Q: What does r²SCAN give for Ti2AgC (P-3m1)?
A: The volume of the unit cell (8 atoms) is 113.7 Å³ and the volume per atom is 14.21 Å³.

Q: What does PBEsol give for Au₅In (R32)?
A: The volume of the unit cell (hexagonal axes) is 316.4 Å³ and the number of atoms in the cell is 18.

Task: estimate the PET-OMat-S (machine-learned potential) result for AsSbSeTe2 (Imm2).
Answer: volume of the unit cell (Z = 4) 579.6 Å³

Task: estimate the r²SCAN result for tantalum hemicarbide (Ta₂C) (R-3m).
Answer: volume of the unit cell (hexagonal axes, 36 atoms) 498.2 Å³

Q: What does r²SCAN give for Mg₃Pt₃Ru₄Ir₂O₂₄ (Immm)?
A: The volume of the unit cell (72 atoms) is 764.6 Å³ and the volume per atom is 10.62 Å³.

Task: estimate the PET-MAD-S 1.6 (machine-learned potential) result for CdHgZnTe₃ (Imm2).
Answer: volume of the unit cell 395.2 Å³ and number of formula units Z 2

Task: estimate the PBE result for CaPbHf2O6 (I-42m).
Answer: volume of the unit cell 272.1 Å³ and number of formula units Z 2

Task: estimate the r2SCAN+rVV10 result for KYCd₂Te₄ (P-3m1).
Answer: volume of the unit cell (Z = 1) 279.9 Å³

Task: estimate the r²SCAN result for CaMnCr₄Se₈ (F-43m).
Answer: volume of the unit cell (Z = 4) 1287 Å³ and volume per atom 22.99 Å³

Task: estimate the r2SCAN+SOC result for Ga₄AlAs₃Sb₂ (R3m).
Answer: volume of the unit cell (hexagonal axes) 755.4 Å³, number of formula units Z 3 and volume per atom 25.18 Å³

Q: What does r2SCAN+rVV10 give for MnNiAs (P4/nmm)?
A: The volume of the unit cell is 82.50 Å³, the number of formula units Z is 2 and the volume per atom is 13.75 Å³.

Task: estimate the r²SCAN result for Cd₃Zn₂Se₃Te₂ (Cm).
Answer: volume of the unit cell 572.6 Å³ and number of formula units Z 2

Task: estimate the r2SCAN+rVV10 result for Mg₂SBr₂ (R-3m).
Answer: volume of the unit cell (hexagonal axes) 339.4 Å³ and number of formula units Z 3

Q: What does PBE give for KCuH₃ (I4/mcm)?
A: The volume of the unit cell (20 atoms) is 243.7 Å³ and the volume per atom is 12.19 Å³.

Q: What does HSE06 give for Ga₄NAs₂Sb (I-4)?
A: The volume of the unit cell is 329.9 Å³ and the number of formula units Z is 2.

Task: estimate the PBE result for NiCo₂Al₃ (P-3m1).
Answer: volume of the unit cell (Z = 1) 71.03 Å³